Computed values

When Sc₃InO₆ (Pm) is calculated with DFT (PBE), the cell volume (10 atoms) is 127.8 Å³.